{"formula": "I1 O8 Rb1 S2", "sg": "C2/m", "xc": "r2SCAN meta-GGA", "elastic tensor component C11 [GPa]": 10.9, "elastic tensor component C12 [GPa]": 7.5, "elastic tensor component C13 [GPa]": 10.0, "elastic tensor component C22 [GPa]": 98.2, "elastic tensor component C23 [GPa]": 13.5, "elastic tensor component C33 [GPa]": 17.1}
{"formula": "Au2 Pd5 Sc1", "sg": "Pbam", "xc": "r2SCAN meta-GGA", "elastic tensor component C44 [GPa]": 75.7, "elastic tensor component C55 [GPa]": 78.3, "elastic tensor component C66 [GPa]": 34.9}
{"formula": "Ga4 La2 Ni1 Pt3", "sg": "P-4m2", "xc": "r2SCAN meta-GGA", "remark": "elastically unstable", "elastic tensor component C11 [GPa]": 163, "elastic tensor component C12 [GPa]": 89.9, "elastic tensor component C13 [GPa]": 114, "elastic tensor component C33 [GPa]": 151, "elastic tensor component C44 [GPa]": 14.9, "elastic tensor component C66 [GPa]": -4.0}
{"formula": "O7 P1 Ti2 V1", "sg": "P1", "xc": "r2SCAN+U", "elastic tensor component C44 [GPa]": 61.8, "elastic tensor component C55 [GPa]": 62.8, "elastic tensor component C66 [GPa]": 71.3, "elastic tensor component C14 [GPa]": -1.8, "elastic tensor component C15 [GPa]": 8.9, "elastic tensor component C16 [GPa]": 6.6}
{"formula": "Eu1 Ge1", "sg": "Cmcm", "xc": "r2SCAN meta-GGA", "elastic tensor component C11 [GPa]": 89.8, "elastic tensor component C12 [GPa]": 29.9, "elastic tensor component C13 [GPa]": 28.1, "elastic tensor component C22 [GPa]": 101, "elastic tensor component C23 [GPa]": 21.0, "elastic tensor component C33 [GPa]": 107}
{"formula": "Ag1 F6 Rh1", "sg": "P-1", "xc": "r2SCAN meta-GGA", "elastic tensor component C44 [GPa]": 15.7, "elastic tensor component C55 [GPa]": 29.0, "elastic tensor component C66 [GPa]": 15.7, "elastic tensor component C14 [GPa]": -8.5, "elastic tensor component C15 [GPa]": 8.7, "elastic tensor component C16 [GPa]": -0.4}
{"formula": "Ba1 F8 Sr2", "sg": "Immm", "xc": "r2SCAN meta-GGA", "elastic tensor component C11 [GPa]": 108, "elastic tensor component C12 [GPa]": 54.0, "elastic tensor component C13 [GPa]": 27.6, "elastic tensor component C22 [GPa]": 82.2, "elastic tensor component C23 [GPa]": 52.8, "elastic tensor component C33 [GPa]": 119}
{"formula": "Ba1 Cu2 Mg2", "sg": "C2/m", "xc": "r2SCAN meta-GGA", "elastic tensor component C44 [GPa]": 26.8, "elastic tensor component C55 [GPa]": 16.0, "elastic tensor component C66 [GPa]": 17.0, "elastic tensor component C15 [GPa]": -5.4, "elastic tensor component C25 [GPa]": -1.3, "elastic tensor component C35 [GPa]": -2.3}
{"formula": "Ag1 In2 Mg3", "sg": "P4/mmm", "xc": "r2SCAN meta-GGA", "elastic tensor component C11 [GPa]": 64.8, "elastic tensor component C12 [GPa]": 42.4, "elastic tensor component C13 [GPa]": 51.0, "elastic tensor component C33 [GPa]": 53.3, "elastic tensor component C44 [GPa]": 15.9, "elastic tensor component C66 [GPa]": 26.2}
{"formula": "As2 La3 S1", "sg": "Immm", "xc": "r2SCAN+rVV10", "elastic tensor component C44 [GPa]": 30.3, "elastic tensor component C55 [GPa]": 77.6, "elastic tensor component C66 [GPa]": 31.3}
{"formula": "Bi1 Ga1 In2 S6", "sg": "P2₁/m", "xc": "r2SCAN+rVV10", "elastic tensor component C46 [GPa]": -1.5}
{"formula": "Au8 Cu2 In1", "sg": "C2/m", "xc": "r2SCAN meta-GGA", "elastic tensor component C46 [GPa]": 7.3}
{"formula": "Cs1 H3 Li2 O3", "sg": "P2₁/m", "xc": "r2SCAN meta-GGA", "elastic tensor component C46 [GPa]": 2.5}
{"formula": "O4 Pt1 Sr2", "sg": "Pbam", "xc": "r2SCAN meta-GGA", "elastic tensor component C44 [GPa]": 43.3, "elastic tensor component C55 [GPa]": 52.6, "elastic tensor component C66 [GPa]": 48.5}
{"formula": "Cu1 Fe2 Pd3", "sg": "P4/mmm", "xc": "r2SCAN meta-GGA", "elastic tensor component C11 [GPa]": 254, "elastic tensor component C12 [GPa]": 109, "elastic tensor component C13 [GPa]": 156, "elastic tensor component C33 [GPa]": 225, "elastic tensor component C44 [GPa]": 88.9, "elastic tensor component C66 [GPa]": 40.7}
{"formula": "Au5 Ca4 In1", "sg": "P4/mmm", "xc": "r2SCAN meta-GGA", "elastic tensor component C11 [GPa]": 81.5, "elastic tensor component C12 [GPa]": 43.7, "elastic tensor component C13 [GPa]": 46.8, "elastic tensor component C33 [GPa]": 85.1, "elastic tensor component C44 [GPa]": 12.0, "elastic tensor component C66 [GPa]": 23.6}